First-principles data

zirconium titanate in Pc was studied in DFT-r2SCAN, where its lowest optical phonon frequency at Γ (imaginary shown as negative) equals 139.2 1/cm.
Within DFT-HSE06, BiF4In in C2/c (on the lattice of LuInF4) is found to have a lowest optical phonon frequency at Γ (imaginary shown as negative) of -75.59 1/cm.